DFT results

Compound, Symmetry, System, Method, Result
PbSi3C3Sn, "Pm, monoclinic", -1% biaxial strain in the (001) plane, r2SCAN, largest Sn–ligand distance in the first coordination shell 2.426 angstrom; εzz (z normal to the (001) plane) 0.639 %
amorphous As14Te34Se52, -, -, r2SCAN+rVV10, dens. 4.983 g/cm^3; mean coordination 2.247; average distance between bonded atoms 2.553 angstrom